{"compound": "Al3LuC3", "space_group": "P63/mmc", "method": "r2SCAN+D3", "theoretical density [g cm⁻³]": 5.79, "decomposition energy (negative if stable) [meV/atom]": -154}
{"compound": "Ru2NdP2", "space_group": "I4/mmm", "method": "DFT-r2SCAN", "theoretical density [g cm⁻³]": 8.06, "decomposition energy (negative if stable) [meV/atom]": -51, "DOS at E_F [per eV per atom]": 0.38}
{"compound": "HgPbS2", "space_group": "R-3m", "method": "DFT-r2SCAN", "theoretical density [g cm⁻³]": 8.27}
{"compound": "ScRbTe2", "space_group": "R-3m", "method": "DFT-r2SCAN", "theoretical density [g cm⁻³]": 4.66, "decomposition energy (negative if stable) [meV/atom]": -42, "cohesive energy of the solid [eV per atom]": 3.80}
{"compound": "MgF2·3H2O", "space_group": "C2/m", "method": "r2SCAN+D3", "theoretical density [g cm⁻³]": 1.89, "decomposition energy (negative if stable) [meV/atom]": 34}
{"compound": "IrBa2Si5", "space_group": "Amm2", "method": "DFT-PBE", "theoretical density [g cm⁻³]": 5.81, "decomposition energy (negative if stable) [meV/atom]": 34, "cohesive energy of the solid [eV per atom]": 4.70, "DOS at E_F [per eV per atom]": 0.44}
{"compound": "FeMnY2O6", "space_group": "P21/c", "method": "DFT-r2SCAN", "theoretical density [g cm⁻³]": 5.69, "decomposition energy (negative if stable) [meV/atom]": 6, "cohesive energy of the solid [eV per atom]": 6.23}
{"compound": "CsSb2F7", "space_group": "P2", "system": "spin polarisation off", "method": "DFT-r2SCAN", "theoretical density [g cm⁻³]": 3.91, "cohesive energy of the solid [eV per atom]": 3.79}
{"compound": "SnGaIr3S2", "space_group": "R-3m", "method": "DFT-r2SCAN", "theoretical density [g cm⁻³]": 11.44, "decomposition energy (negative if stable) [meV/atom]": 117, "cohesive energy of the solid [eV per atom]": 5.11, "DOS at E_F [per eV per atom]": 0.05}
{"compound": "MgLi2Cl4", "space_group": "Pc", "method": "DFT-PBEsol", "theoretical density [g cm⁻³]": 1.80}
{"compound": "aluminum arsenite", "space_group": "P-31c", "method": "r2SCAN+D4", "theoretical density [g cm⁻³]": 4.02, "decomposition energy (negative if stable) [meV/atom]": 2}
{"compound": "cubic Laves phase Ni2Pu", "method": "DFT-PBE", "theoretical density [g cm⁻³]": 13.24, "decomposition energy (negative if stable) [meV/atom]": -72, "cohesive energy of the solid [eV per atom]": 4.57, "DOS at E_F [per eV per atom]": 2.48, "expt.": "density 13.1 g/cm³ (Cu2Mg type, X-ray)"}
{"compound": "FeMgGe", "space_group": "Pnma", "method": "DFT-r2SCAN", "theoretical density [g cm⁻³]": 5.20, "cohesive energy of the solid [eV per atom]": 3.52, "DOS at E_F [per eV per atom]": 0.295}
{"compound": "TiO(OH)2", "space_group": "Amm2", "method": "r2SCAN+rVV10", "theoretical density [g cm⁻³]": 3.16, "decomposition energy (negative if stable) [meV/atom]": 59, "cohesive energy of the solid [eV per atom]": 5.19}
{"compound": "ScTaB4", "space_group": "P6/mmm", "method": "DFT-r2SCAN", "theoretical density [g cm⁻³]": 7.89, "cohesive energy of the solid [eV per atom]": 7.06, "DOS at E_F [per eV per atom]": 0.13}
{"compound": "CrAg2O2", "space_group": "P-3m1", "method": "r2SCAN+rVV10", "theoretical density [g cm⁻³]": 7.74, "decomposition energy (negative if stable) [meV/atom]": 8, "cohesive energy of the solid [eV per atom]": 4.51, "DOS at E_F [per eV per atom]": 0.35}
{"compound": "Rb2TlReO6", "space_group": "Fm-3m", "method": "DFT-r2SCAN", "theoretical density [g cm⁻³]": 7.65, "cohesive energy of the solid [eV per atom]": 4.40}
{"compound": "ZnTi3O", "space_group": "Pm-3m", "method": "DFT-r2SCAN", "theoretical density [g cm⁻³]": 5.47, "cohesive energy of the solid [eV per atom]": 4.91, "DOS at E_F [per eV per atom]": 0.406}
{"compound": "BiAgF4", "space_group": "I41/amd", "method": "DFT-r2SCAN", "theoretical density [g cm⁻³]": 7.18, "decomposition energy (negative if stable) [meV/atom]": 16, "cohesive energy of the solid [eV per atom]": 3.56}
{"compound": "WPdBa2O6", "space_group": "Fm-3m", "method": "DFT-r2SCAN", "theoretical density [g cm⁻³]": 7.78, "cohesive energy of the solid [eV per atom]": 5.73}
{"compound": "HfTl2Se3", "space_group": "P21/m", "method": "DFT-PBE", "theoretical density [g cm⁻³]": 7.70, "decomposition energy (negative if stable) [meV/atom]": -8, "cohesive energy of the solid [eV per atom]": 3.94}
{"compound": "double perovskite IrInSr2O6", "method": "DFT-r2SCAN", "theoretical density [g cm⁻³]": 7.31, "decomposition energy (negative if stable) [meV/atom]": 5, "cohesive energy of the solid [eV per atom]": 5.08}
{"compound": "Ni3B2", "space_group": "Fm-3m", "method": "DFT-r2SCAN", "theoretical density [g cm⁻³]": 7.79, "decomposition energy (negative if stable) [meV/atom]": 67, "cohesive energy of the solid [eV per atom]": 5.49, "DOS at E_F [per eV per atom]": 0.57, "expt.": "Ni3B2 (phase not stated): density 7.5 g/cm³ (pycnometric)"}
{"compound": "Au2USi2", "space_group": "I4/mmm", "method": "DFT-r2SCAN", "theoretical density [g cm⁻³]": 12.19, "decomposition energy (negative if stable) [meV/atom]": -46, "cohesive energy of the solid [eV per atom]": 4.73, "DOS at E_F [per eV per atom]": 0.33}